Simulation summary

cubic Ca2FeH6 (Fm-3m, cubic) / DFT (r2SCAN) / calculated V(dE_g/dV) -1.00 eV / pressure coefficient of the energy gap (dE_g/dp) 15.4 meV per GPa / calculated derivative of the smallest direct bandgap with respect to ln V -1.01 eV